1. Li2CaGeO4 (I-42m): strained cells' levels (r²SCAN, without spin-orbit coupling) conduction-band deformation potential 3.3 eV